Simulation summary

| compound | symmetry | method | result |
|---|---|---|---|
| tetragonal Co$_2$PtFe$_4$ | I4mm, #107 | DFT (PBEsol) | volume of the unit cell 162.8 Å³; number of formula units Z 2; volume per atom 11.63 Å³ |
| orthorhombic NaIn$_2$S$_3$ | Immm, #71 | r2SCAN+rVV10 | volume of the unit cell (Z = 2) 249.6 Å³; volume per atom 20.80 Å³ |
| orthorhombic Sr$_2$LaPd | Cmcm, #63 | DFT (r2SCAN) | volume of the unit cell (16 atoms) 606.4 Å³ |
| orthorhombic V$_2$(PO$_4$)N | Fdd2, #43 | r2SCAN+rVV10 | volume of the unit cell 714.9 Å³; number of formula units Z 8 |
| rhombohedral Pb$_2$CGe | R3m, #160 | DFT (LDA) | volume of the unit cell (hexagonal axes) 296.8 Å³; number of formula units Z 3; volume per atom 24.73 Å³ |
| tetragonal Ta$_4$Pt$_5$Pd | P4/mmm, #123 | r2SCAN+SOC | volume of the unit cell 159.2 Å³; number of formula units Z 1 |
| monoclinic Ta$_2$NbRu$_6$Pt$_3$ | C2/m, #12 | DFT (PBEsol) | volume of the unit cell 348.9 Å³; number of atoms in the cell 24; volume per atom 14.54 Å³ |
| orthorhombic CsGaBi$_2$Sb$_2$ | Pnma, #62 | r2SCAN+rVV10 | volume of the unit cell 874.8 Å³; number of formula units Z 4 |
| orthorhombic Ag$_3$InSb$_2$ | Cmcm, #63 | DFT (PBEsol) | volume of the unit cell 544.6 Å³; number of atoms in the cell 24 |
| tetragonal NaCeFe$_4$As$_4$ | P4/mmm, #123 | DFT (r2SCAN) | volume of the unit cell (Z = 1) 189.6 Å³; volume per atom 18.96 Å³ |
| tetragonal Ag$_3$SiTe$_4$ | I-42m, #121 | DFT (r2SCAN) | volume of the unit cell (Z = 2) 488.6 Å³ |
| InGaAsSb | Pmm2 | DFT (PBEsol) | volume of the unit cell 113.6 Å³; number of formula units Z 1 |